Computed values

* AgIr7 [#123]: OFR2 unit cell volume (Z = 1) 115.7 Å³, volume per atom 14.46 Å³
* D022 WNi3: HSE06 unit cell volume (8 atoms) 91.94 Å³, volume per atom 11.49 Å³
* GaAl3As2P2 [#6]: PBEsol unit cell volume 172.6 Å³, number of formula units Z 1
* PdPtCu2O4 [#10]: PBEsol unit cell volume (8 atoms) 87.36 Å³
* KBeSb [P63/mmc]: r²SCAN unit cell volume (6 atoms) 166.8 Å³
* RaBaTi2Se6 [#26]: r²SCAN unit cell volume 543.2 Å³, number of atoms in the cell 20
* Cs4SnS4 [#215]: PBE unit cell volume 361.7 Å³, number of formula units Z 1
* antiperovskite Ti3AlC: r²SCAN unit cell volume 72.54 Å³, number of atoms in the cell 5